Computed values

When rhombohedral InGa2AlO6 in R-3, No. 148 is calculated with r2SCAN+D3(BJ)-ATM, the unit cell volume (hexagonal axes) is 312.8 Å³, the number of formula units Z is 3 and the volume per atom is 10.43 Å³.
We ran r2SCAN on TiOs2Si in Fm-3m and found that its unit cell volume (Z = 4) is 217.0 Å³.
We ran r2SCAN on hexagonal V4AuC3 in P6_3/mmc, No. 194 and found that its unit cell volume is 170.2 Å³ and its number of formula units Z is 2.
When orthorhombic HfCoRuSi2 in Cmme, No. 67 is calculated with PBEsol, the unit cell volume (20 atoms) is 282.0 Å³ and the volume per atom is 14.10 Å³.
When hexagonal CuFeIn2O5 in P-6m2, No. 187 is calculated with r2SCAN+U+rVV10, the unit cell volume (9 atoms) is 113.3 Å³ and the volume per atom is 12.59 Å³.
When orthorhombic RuRhAl4 in Cmmm, No. 65 is calculated with PBEsol (remark: doubtful: it relaxed to a cell whose proportions differ from the given one's by over 8%), the unit cell volume (12 atoms) is 165.8 Å³.
We ran r2SCAN on Ba2SrFeN3 in C2/m and found that its unit cell volume is 522.2 Å³ and its number of atoms in the cell is 28.
We ran PBE+D3 on NaAlS2 in I41/amd and found that its unit cell volume is 289.0 Å³ and its number of atoms in the cell is 16.
We ran r2SCAN on Sr4CaZn in P4/mmm and found that its unit cell volume (Z = 1) is 266.8 Å³.
When CsRbOsO4 in I-4 is calculated with vdW-DF3-opt1, the unit cell volume (Z = 2) is 356.2 Å³.
When CrSb2 in Pnn2 is calculated with PBEsol, the unit cell volume (Z = 2) is 131.5 Å³ and the volume per atom is 21.92 Å³.
When AlRuPdIn in F-43m is calculated with r2SCAN, the unit cell volume (16 atoms) is 244.6 Å³.
When Y2Se3 in Cmcm is calculated with r2SCAN+D4, the unit cell volume is 515.2 Å³, the number of atoms in the cell is 20 and the volume per atom is 25.76 Å³.
We ran GFN1-xTB (tight binding) on tetragonal ordered Ge0.25Si0.75 in I-42d, No. 122 and found that its unit cell volume (16 atoms) is 360.9 Å³.
When BaAg2Si2 in I4/mmm is calculated with PET-OMat-S (machine-learned potential), the unit cell volume (Z = 2) is 220.8 Å³ and the volume per atom is 22.08 Å³.
We ran r2SCAN+rVV10 on orthorhombic Sr3Pd4Bi4 in Immm, No. 71 and found that its unit cell volume (Z = 2) is 595.5 Å³ and its volume per atom is 27.07 Å³.
When hexagonal ordered Sn2Al0.5In0.5N in P-6m2, No. 187 is calculated with PET-OMAD-S (machine-learned potential), the unit cell volume is 154.7 Å³ and the number of atoms in the cell is 8.
We ran B3LYP on tetragonal Cu2CdSiTe4 in I-42m, No. 121 and found that its unit cell volume (Z = 2) is 477.9 Å³.
When NbPt2S4Se2 in C2/m is calculated with r2SCAN+D3(BJ), the unit cell volume is 365.6 Å³ and the number of formula units Z is 2.
We ran r2SCAN on NaMgBO3 in C2/c and found that its unit cell volume is 237.6 Å³ and its number of atoms in the cell is 24.
We ran PBE on rhombohedral MgIn3 in R-3m, No. 166 and found that its unit cell volume (hexagonal axes, Z = 15) is 1537 Å³.
When orthorhombic ordered Cd0.25Hg0.5Zn0.25Te in Pmm2, No. 25 is calculated with r2SCAN, the unit cell volume (8 atoms) is 268.6 Å³ and the volume per atom is 33.58 Å³.
When Mg2ZnHg3Se3Te3 in Cm is calculated with PET-MAD-S 1.6 (machine-learned potential), the unit cell volume is 728.4 Å³, the number of formula units Z is 2 and the volume per atom is 30.35 Å³.
When orthorhombic Gd3La3Ga2O10 in Fmm2, No. 42 is calculated with PBEsol, the unit cell volume (Z = 4) is 1048 Å³.
We ran HSE06 on tetragonal Nb3In in P4/mmm, No. 123 and found that its unit cell volume is 74.82 Å³ and its number of formula units Z is 1.
When monoclinic Cu2In2S3Se in C2, No. 5 is calculated with PBE, the unit cell volume is 366.6 Å³ and the number of formula units Z is 2.
When tetragonal Li4NbO4 in I4/m, No. 87 is calculated with PET-OMat-S (machine-learned potential), the unit cell volume (Z = 2) is 198.0 Å³.
When orthorhombic AlBP2 in Pmma, No. 51 is calculated with rev-vdW-DF2, the unit cell volume is 154.0 Å³ and the number of atoms in the cell is 8.
When In4S3Te3 in R3m is calculated with LDA, the unit cell volume (hexagonal axes, 30 atoms) is 759.4 Å³ and the volume per atom is 25.31 Å³.
We ran r2SCAN+rVV10 on tetragonal BeCdGe2As4 in I-42m, No. 121 and found that its unit cell volume (16 atoms) is 353.1 Å³.
When Y4Pt3Pd in P4/mmm is calculated with PET-OMat-S (machine-learned potential), the unit cell volume is 171.7 Å³ and the number of formula units Z is 1.
When tetragonal zirconium(IV) silicate in P4/mmm, No. 123 is calculated with MACE-MPA-0 (machine-learned potential), the unit cell volume is 57.93 Å³ and the number of formula units Z is 1.